Simulation summary

Within r2SCAN, Cu4 Gd4 K2 S9 (space group C2/m) is found to have a volume of the conventional unit cell of 822.7 Å³ and a number of atoms in the cell of 38.

Within TPSS, ordered CdS$_{0.75}$Se$_{0.25}$ (space group P3m1) is found to have a unit cell volume of 216.0 Å³ and a number of atoms in the cell of 8.

S2 Se2 Sn1 Ti1 (space group P3m1) was studied in PBE+D3(BJ), where its cell volume (6 atoms) equals 131.8 Å³ and its volume per atom equals 21.97 Å³.

Within SevenNet-l3i5 (machine-learned potential), alpha-Ga2O3 (space group R-3c) is found to have a unit cell volume (hexagonal axes) of 302.0 Å³ and a number of formula units Z of 6.

ilmenite NiTiO3 (space group R-3) was studied in PBEsol (remark: not the ground state), where its volume of the conventional unit cell (hexagonal axes) equals 293.7 Å³ and its number of atoms in the cell equals 30.

Br5 Cl1 Cs2 Hf1 (space group I4mm) was studied in PET-MAD-S 1.6 (machine-learned potential), where its cell volume V (Z = 2) equals 639.5 Å³.

Au8 Mn1 (space group I4/mmm) was studied in r²SCAN+rVV10, where its volume of the conventional unit cell equals 306.4 Å³, its number of atoms in the cell equals 18 and its volume per atom equals 17.02 Å³.

Ge1 K1 O3 (space group P4mm) was studied in HSE06, where its volume of the unit cell (5 atoms) equals 70.72 Å³.

Within r2SCAN, F8 Fr3 Nb1 (space group I-42m) is found to have a unit-cell volume of 488.9 Å³ and a number of atoms in the cell of 24.

Within PBEsol, Sr2CuAsO (space group P21/m) is found to have a unit cell volume of 206.4 Å³, a number of formula units Z of 2 and a volume per atom of 20.64 Å³.

K2Li2TeS (space group Imma) was studied in PET-OMAD-S (machine-learned potential), where its cell volume equals 607.8 Å³ and its number of formula units Z equals 4.

N8 Si1 Sn5 (space group R-3m) was studied in PET-OMAD-S+D3(BJ) (machine-learned potential), where its unit cell volume (hexagonal axes) equals 508.6 Å³ and its number of formula units Z equals 3.

Within PET-OMAD-S (machine-learned potential), α-potassium hydrogen difluoride is found to have a volume of the conventional unit cell (Z = 4) of 213.8 Å³ and a volume per atom of 13.36 Å³.

Al1 In1 Se3 (space group P6$_3$/mmc) was studied in SevenNet-l3i5 (machine-learned potential), where its unit cell volume equals 250.7 Å³ and its number of atoms in the cell equals 10.

Within PBEsol, Al1 As2 Ga1 (space group P3m1) is found to have a unit-cell volume of 91.29 Å³ and a number of formula units Z of 1.

Co1 Ga1 Mg1 (space group I4mm) was studied in r2SCAN, where its volume of the unit cell (6 atoms) equals 86.88 Å³ and its volume per atom equals 14.48 Å³.

NiCo3 (space group P4/mmm) was studied in PBEsol, where its unit-cell volume (8 atoms) equals 84.57 Å³.

Within MACE-MPA-0 (machine-learned potential), C2 Hf1 Zr1 (space group P-6m2) is found to have a cell volume V of 51.33 Å³ and a number of formula units Z of 1.

Fe3CoB2 (space group Fmm2) was studied in PBEsol, where its unit-cell volume (Z = 4) equals 205.3 Å³ and its volume per atom equals 8.556 Å³.

Within PBEsol, Nb1 Rh3 (space group Pm-3m) is found to have a unit cell volume (4 atoms) of 56.86 Å³ and a volume per atom of 14.21 Å³.

Within PBEsol, potassium tetrachloropalladate (K$_2$PdCl$_4$) (space group P4/mmm) is found to have a unit cell volume of 199.9 Å³ and a number of atoms in the cell of 7.

Co3 Ir1 (space group Pm-3m) was studied in PBE, where its volume of the conventional unit cell equals 47.62 Å³ and its number of atoms in the cell equals 4.

Within r2SCAN, antiperovskite Ca3AuN is found to have a volume of the unit cell of 111.0 Å³, a number of formula units Z of 1 and a volume per atom of 22.20 Å³.

As1 Cl4 Cs10 S8 Sb1 (space group Imm2) was studied in HSEsol, where its volume of the conventional unit cell equals 1891 Å³, its number of formula units Z equals 2 and its volume per atom equals 39.40 Å³.